First-principles data

InCoY2 (P4/mmm, No. 123) was studied in r2SCAN meta-GGA, where its plasma frequency equals 3.89 eV, its rms Fermi velocity equals 5.49 ×10⁵ m/s, its resistivity times mean free path equals 19.0 ×10⁻¹⁶ Ω m², its lowest plasma frequency equals 2.98 eV, its highest plasma frequency equals 4.27 eV and its resistivity times mean free path along best axis equals 15.6 ×10⁻¹⁶ Ω m².

Within r2SCAN meta-GGA, NiLaP (P63/mmc, No. 194) is found to have a plasma frequency of 2.89 eV, a rms Fermi velocity of 4.02 ×10⁵ m/s, a resistivity times mean free path of 24.2 ×10⁻¹⁶ Ω m², a lowest plasma frequency of 2.20 eV, a highest plasma frequency of 3.17 eV and a resistivity times mean free path along best axis of 20.0 ×10⁻¹⁶ Ω m².

Within r2SCAN meta-GGA, Al6Pd4Sr (P-6m2, No. 187) is found to have a plasma frequency of 5.11 eV, a rms Fermi velocity of 7.75 ×10⁵ m/s, a resistivity times mean free path of 15.4 ×10⁻¹⁶ Ω m², a lowest plasma frequency of 3.84 eV, a highest plasma frequency of 7.00 eV and a resistivity times mean free path along best axis of 9.12 ×10⁻¹⁶ Ω m².

Sc2IrZn16 (R3m) was studied in r2SCAN meta-GGA, where its plasma frequency equals 3.22 eV, its rms Fermi velocity equals 3.90 ×10⁵ m/s, its resistivity times mean free path equals 20.5 ×10⁻¹⁶ Ω m², its lowest plasma frequency equals 3.01 eV, its highest plasma frequency equals 3.61 eV and its resistivity times mean free path along best axis equals 17.4 ×10⁻¹⁶ Ω m².

Within r2SCAN meta-GGA, Zn2Ni3 (Fdd2, No. 43) is found to have a plasma frequency of 3.85 eV, a rms Fermi velocity of 3.33 ×10⁵ m/s, a resistivity times mean free path of 12.0 ×10⁻¹⁶ Ω m², a lowest plasma frequency of 3.44 eV, a highest plasma frequency of 4.38 eV and a resistivity times mean free path along best axis of 9.70 ×10⁻¹⁶ Ω m².

Within r2SCAN meta-GGA, Hf3Zn5 (Cmcm) is found to have a plasma frequency of 3.45 eV, a rms Fermi velocity of 3.89 ×10⁵ m/s, a resistivity times mean free path of 17.0 ×10⁻¹⁶ Ω m², a lowest plasma frequency of 3.32 eV, a highest plasma frequency of 3.62 eV and a resistivity times mean free path along best axis of 15.6 ×10⁻¹⁶ Ω m².

CuPd5Ti6 (Immm, No. 71) was studied in r2SCAN meta-GGA, where its plasma frequency equals 4.15 eV, its rms Fermi velocity equals 3.54 ×10⁵ m/s, its resistivity times mean free path equals 10.8 ×10⁻¹⁶ Ω m², its lowest plasma frequency equals 3.61 eV, its highest plasma frequency equals 4.90 eV and its resistivity times mean free path along best axis equals 8.31 ×10⁻¹⁶ Ω m².

Within r2SCAN meta-GGA, Pt2Fe (C2/m, No. 12) is found to have a plasma frequency of 5.77 eV, a rms Fermi velocity of 5.15 ×10⁵ m/s, a resistivity times mean free path of 9.18 ×10⁻¹⁶ Ω m², a lowest plasma frequency of 4.85 eV, a highest plasma frequency of 7.09 eV and a resistivity times mean free path along best axis of 5.78 ×10⁻¹⁶ Ω m².